{"formula": "La-Pd-In compound LaPd₂In", "sg": "P6₃/mmc", "xc": "r2SCAN", "ΔE_hull [meV atom⁻¹]": 0.0, "cohesive energy per atom [eV atom⁻¹]": 4.48, "Fermi-level density of states [per eV per atom]": 0.49, "γ_band [mJ/(mol K²)]": 4.60, "theoretical density [g/cc]": 8.76}
{"formula": "Ta-Nb-W compound TaNb₂W", "sg": "P4/mmm", "xc": "r2SCAN", "ΔE_hull [meV atom⁻¹]": 51, "cohesive energy per atom [eV atom⁻¹]": 7.20, "Fermi-level density of states [per eV per atom]": 1.08, "γ_band [mJ/(mol K²)]": 10.20, "theoretical density [g/cc]": 13.15, "formation energy E_f calculated with spin–orbit coupling (SOC) [eV atom⁻¹]": 0.004}
{"formula": "Sc₆CP₂S₃", "sg": "C2/m", "xc": "r2SCAN", "ΔE_hull [meV atom⁻¹]": 23, "cohesive energy per atom [eV atom⁻¹]": 5.77, "Fermi-level density of states [per eV per atom]": 0.30, "γ_band [mJ/(mol K²)]": 8.5, "theoretical density [g/cc]": 3.51}
{"formula": "Ce₆US₁₂ (cerium uranium sulfide)", "sg": "R-3", "xc": "r²SCAN+rVV10", "ΔE_hull [meV atom⁻¹]": 34, "cohesive energy per atom [eV atom⁻¹]": 5.84, "Fermi-level density of states [per eV per atom]": 1.05, "γ_band [mJ/(mol K²)]": 47.1, "theoretical density [g/cc]": 4.89, "formation energy E_f calculated with spin–orbit coupling (SOC) [eV atom⁻¹]": -2.215}
{"formula": "PdAu8In2", "sg": "C2/m", "xc": "r2SCAN", "ΔE_hull [meV atom⁻¹]": 53, "cohesive energy per atom [eV atom⁻¹]": 3.41, "Fermi-level density of states [per eV per atom]": 0.31, "γ_band [mJ/(mol K²)]": 7.9, "theoretical density [g/cc]": 16.03, "formation energy E_f calculated with spin–orbit coupling (SOC) [eV atom⁻¹]": -0.112}
{"formula": "Zn-Ga compound Zn₃Ga₇", "sg": "C2/m", "xc": "r2SCAN", "ΔE_hull [meV atom⁻¹]": 124, "cohesive energy per atom [eV atom⁻¹]": 2.30, "Fermi-level density of states [per eV per atom]": 0.33, "γ_band [mJ/(mol K²)]": 7.8, "theoretical density [g/cc]": 6.81}
{"formula": "La-Zn-Sn compound La₃ZnSn₃", "sg": "C2/m", "xc": "r2SCAN", "ΔE_hull [meV atom⁻¹]": 48, "cohesive energy per atom [eV atom⁻¹]": 4.10, "Fermi-level density of states [per eV per atom]": 0.61, "γ_band [mJ/(mol K²)]": 10.08, "theoretical density [g/cc]": 6.78, "formation energy E_f calculated with spin–orbit coupling (SOC) [eV atom⁻¹]": -0.811}
{"formula": "Cr-Ru-Al compound CrRu₃Al₂", "sg": "Cmmm", "xc": "r2SCAN", "ΔE_hull [meV atom⁻¹]": 0.0, "cohesive energy per atom [eV atom⁻¹]": 5.42, "Fermi-level density of states [per eV per atom]": 0.52, "γ_band [mJ/(mol K²)]": 7.38, "theoretical density [g/cc]": 8.64}
{"formula": "Ba-Mg-Pt-Sn compound Ba₂MgPt₂Sn₃", "sg": "Cm", "xc": "r2SCAN", "ΔE_hull [meV atom⁻¹]": 44, "cohesive energy per atom [eV atom⁻¹]": 4.17, "Fermi-level density of states [per eV per atom]": 0.39, "γ_band [mJ/(mol K²)]": 7.28, "theoretical density [g/cc]": 8.00, "formation energy E_f calculated with spin–orbit coupling (SOC) [eV atom⁻¹]": -0.790}
{"formula": "Th-Os compound Th₇Os₃", "sg": "P6₃mc", "xc": "r2SCAN", "ΔE_hull [meV atom⁻¹]": 0.0, "cohesive energy per atom [eV atom⁻¹]": 6.94, "Fermi-level density of states [per eV per atom]": 0.93, "γ_band [mJ/(mol K²)]": 21.8, "theoretical density [g/cc]": 13.22, "formation energy E_f calculated with spin–orbit coupling (SOC) [eV atom⁻¹]": -0.352}
{"formula": "Cu4Zn8In", "sg": "I4/mmm", "xc": "r2SCAN", "ΔE_hull [meV atom⁻¹]": 66, "cohesive energy per atom [eV atom⁻¹]": 2.33, "Fermi-level density of states [per eV per atom]": 0.28, "γ_band [mJ/(mol K²)]": 8.6, "theoretical density [g/cc]": 8.06}
{"formula": "LuAlSi (lutetium aluminum silicide)", "sg": "Cmcm", "xc": "r2SCAN", "ΔE_hull [meV atom⁻¹]": 0.0, "cohesive energy per atom [eV atom⁻¹]": 4.82, "Fermi-level density of states [per eV per atom]": 0.26, "γ_band [mJ/(mol K²)]": 1.86, "theoretical density [g/cc]": 6.94}
{"formula": "Ba₄CuZn₂Si₂₀ (barium copper zinc silicide)", "sg": "Ama2", "xc": "r2SCAN", "ΔE_hull [meV atom⁻¹]": 0.0, "cohesive energy per atom [eV atom⁻¹]": 4.28, "Fermi-level density of states [per eV per atom]": 0.18, "γ_band [mJ/(mol K²)]": 11.6, "theoretical density [g/cc]": 3.86}
{"formula": "SnPb₂Pt₂NiCe₃", "sg": "Amm2", "xc": "r2SCAN", "ΔE_hull [meV atom⁻¹]": 0.0, "cohesive energy per atom [eV atom⁻¹]": 4.97, "Fermi-level density of states [per eV per atom]": 0.58, "γ_band [mJ/(mol K²)]": 12.24, "theoretical density [g/cc]": 11.09, "formation energy E_f calculated with spin–orbit coupling (SOC) [eV atom⁻¹]": -0.857}
{"formula": "HgMnGeS3", "sg": "Cmcm", "xc": "r2SCAN", "ΔE_hull [meV atom⁻¹]": 134, "cohesive energy per atom [eV atom⁻¹]": 3.18, "Fermi-level density of states [per eV per atom]": 0.17, "γ_band [mJ/(mol K²)]": 2.46, "theoretical density [g/cc]": 5.74, "formation energy E_f calculated with spin–orbit coupling (SOC) [eV atom⁻¹]": -0.436}
{"formula": "Ag-Al compound AgAl", "sg": "P2₁/m", "xc": "r2SCAN", "ΔE_hull [meV atom⁻¹]": 24, "cohesive energy per atom [eV atom⁻¹]": 3.25, "Fermi-level density of states [per eV per atom]": 0.22, "γ_band [mJ/(mol K²)]": 1.04, "theoretical density [g/cc]": 6.65}
{"formula": "La₃HfP₄ (lanthanum hafnium phosphide)", "sg": "Cmmm", "xc": "r2SCAN", "ΔE_hull [meV atom⁻¹]": 69, "cohesive energy per atom [eV atom⁻¹]": 5.62, "Fermi-level density of states [per eV per atom]": 0.24, "γ_band [mJ/(mol K²)]": 4.56, "theoretical density [g/cc]": 6.01, "formation energy E_f calculated with spin–orbit coupling (SOC) [eV atom⁻¹]": -1.657}
{"formula": "CaRu₂Sb₃ (calcium ruthenium antimonide)", "sg": "Cmcm", "xc": "r2SCAN", "ΔE_hull [meV atom⁻¹]": 111, "cohesive energy per atom [eV atom⁻¹]": 4.12, "Fermi-level density of states [per eV per atom]": 0.48, "γ_band [mJ/(mol K²)]": 6.72, "theoretical density [g/cc]": 7.79, "formation energy E_f calculated with spin–orbit coupling (SOC) [eV atom⁻¹]": -0.400}
{"formula": "BaCuAlGe2", "sg": "I-4m2", "xc": "r2SCAN", "ΔE_hull [meV atom⁻¹]": 90, "cohesive energy per atom [eV atom⁻¹]": 3.84, "Fermi-level density of states [per eV per atom]": 0.21, "γ_band [mJ/(mol K²)]": 2.50, "theoretical density [g/cc]": 5.89}
{"formula": "Pd-Bi compound Pd₂Bi", "sg": "Cmc2₁", "xc": "r2SCAN", "ΔE_hull [meV atom⁻¹]": 44, "cohesive energy per atom [eV atom⁻¹]": 3.72, "Fermi-level density of states [per eV per atom]": 0.27, "γ_band [mJ/(mol K²)]": 1.92, "theoretical density [g/cc]": 12.27, "formation energy E_f calculated with spin–orbit coupling (SOC) [eV atom⁻¹]": -0.161}
{"formula": "Sc-Zr-Au compound ScZrAu₆", "sg": "Pmm2", "xc": "r2SCAN", "ΔE_hull [meV atom⁻¹]": 2, "cohesive energy per atom [eV atom⁻¹]": 4.40, "Fermi-level density of states [per eV per atom]": 0.38, "γ_band [mJ/(mol K²)]": 7.20, "theoretical density [g/cc]": 15.11, "formation energy E_f calculated with spin–orbit coupling (SOC) [eV atom⁻¹]": -0.640}
{"formula": "VAl28", "sg": "I-43m", "xc": "r2SCAN", "ΔE_hull [meV atom⁻¹]": 103, "cohesive energy per atom [eV atom⁻¹]": 3.57, "Fermi-level density of states [per eV per atom]": 0.44, "γ_band [mJ/(mol K²)]": 30.2, "theoretical density [g/cc]": 2.84}
{"formula": "Yb₂MgIrO₆ (ytterbium magnesium iridium oxide)", "sg": "R-3", "xc": "r2SCAN", "ΔE_hull [meV atom⁻¹]": 109, "cohesive energy per atom [eV atom⁻¹]": 5.51, "Fermi-level density of states [per eV per atom]": 0.44, "γ_band [mJ/(mol K²)]": 10.4, "theoretical density [g/cc]": 9.44, "formation energy E_f calculated with spin–orbit coupling (SOC) [eV atom⁻¹]": -2.554}
{"formula": "Y-Mg-Zr compound Y₂MgZr", "sg": "P4/mmm", "xc": "r2SCAN", "ΔE_hull [meV atom⁻¹]": 65, "cohesive energy per atom [eV atom⁻¹]": 3.90, "Fermi-level density of states [per eV per atom]": 0.62, "γ_band [mJ/(mol K²)]": 5.84, "theoretical density [g/cc]": 4.34}
{"formula": "Sr2Au4ZnSi3", "sg": "P-4m2", "xc": "r2SCAN", "ΔE_hull [meV atom⁻¹]": 6, "cohesive energy per atom [eV atom⁻¹]": 3.81, "Fermi-level density of states [per eV per atom]": 0.40, "γ_band [mJ/(mol K²)]": 9.5, "theoretical density [g/cc]": 9.19, "formation energy E_f calculated with spin–orbit coupling (SOC) [eV atom⁻¹]": -0.564}
{"formula": "CaNiSn2", "sg": "Cmcm", "xc": "r2SCAN", "ΔE_hull [meV atom⁻¹]": 7, "cohesive energy per atom [eV atom⁻¹]": 3.79, "Fermi-level density of states [per eV per atom]": 0.33, "γ_band [mJ/(mol K²)]": 3.12, "theoretical density [g/cc]": 6.43, "formation energy E_f calculated with spin–orbit coupling (SOC) [eV atom⁻¹]": -0.476}
{"formula": "Ti-V-Au compound Ti₃V₃Au₂", "sg": "Pmm2", "xc": "r2SCAN", "ΔE_hull [meV atom⁻¹]": 6, "cohesive energy per atom [eV atom⁻¹]": 4.64, "Fermi-level density of states [per eV per atom]": 0.72, "γ_band [mJ/(mol K²)]": 13.60, "theoretical density [g/cc]": 9.22, "formation energy E_f calculated with spin–orbit coupling (SOC) [eV atom⁻¹]": -0.309}
{"formula": "La-Pd-Ag-Zn compound La₂Pd₃AgZn₄", "sg": "P-4m2", "xc": "r2SCAN", "ΔE_hull [meV atom⁻¹]": 42, "cohesive energy per atom [eV atom⁻¹]": 3.46, "Fermi-level density of states [per eV per atom]": 0.51, "γ_band [mJ/(mol K²)]": 11.9, "theoretical density [g/cc]": 8.16}
{"formula": "Cu-Ag-In compound Cu₂AgIn", "sg": "Fm-3m", "xc": "r2SCAN", "ΔE_hull [meV atom⁻¹]": 69, "cohesive energy per atom [eV atom⁻¹]": 3.23, "Fermi-level density of states [per eV per atom]": 0.25, "γ_band [mJ/(mol K²)]": 2.40, "theoretical density [g/cc]": 9.50}
{"formula": "MnVSe₄ (manganese vanadium selenide)", "sg": "C2/m", "xc": "r²SCAN+rVV10", "ΔE_hull [meV atom⁻¹]": 6, "cohesive energy per atom [eV atom⁻¹]": 3.97, "Fermi-level density of states [per eV per atom]": 0.31, "γ_band [mJ/(mol K²)]": 4.44, "theoretical density [g/cc]": 5.64}
{"formula": "MnV₃P₄O₁₆", "sg": "Pm", "xc": "r2SCAN", "ΔE_hull [meV atom⁻¹]": 36, "cohesive energy per atom [eV atom⁻¹]": 5.63, "Fermi-level density of states [per eV per atom]": 0.21, "γ_band [mJ/(mol K²)]": 12.0, "theoretical density [g/cc]": 3.53}
{"formula": "KCu₃F₉ (potassium copper fluoride)", "sg": "Amm2", "xc": "r2SCAN", "ΔE_hull [meV atom⁻¹]": 1, "cohesive energy per atom [eV atom⁻¹]": 3.54, "Fermi-level density of states [per eV per atom]": 0.07, "γ_band [mJ/(mol K²)]": 2.3, "theoretical density [g/cc]": 3.85}